Task: estimate the revTPSS result for VTi₂HfN₄ (#156).
Answer: cell volume 78.37 Å³, number of atoms in the cell 8 and volume per atom 9.796 Å³

Task: estimate the r2SCAN result for V₄MgLiN₆ (#182).
Answer: volume of the conventional unit cell 204.0 Å³, number of atoms in the cell 24 and volume per atom 8.500 Å³

Task: estimate the r2SCAN result for Zr₅C₄Sb (#166).
Answer: cell volume V (hexagonal axes) 452.7 Å³ and number of formula units Z 3

Task: estimate the PBEsol result for zinc-blende aluminum nitride.
Answer: cell volume 83.89 Å³ and number of formula units Z 4

Task: estimate the HSEsol result for Ru2FeNiAl4 (P4mm).
Answer: volume of the conventional unit cell 101.1 Å³ and number of formula units Z 1

Task: estimate the PBEsol result for CuAg₂ (#129).
Answer: volume of the conventional unit cell 89.38 Å³ and number of atoms in the cell 6

Q: What does LDA give for ordered SnTe₁.₂₅Se₀.₇₅ (#156)?
A: The volume of the conventional unit cell (12 atoms) is 327.6 Å³.

Q: What does MS2 give for 3R-ZrCl2 (R3m)?
A: The unit cell volume (hexagonal axes) is 208.3 Å³ and the number of atoms in the cell is 9.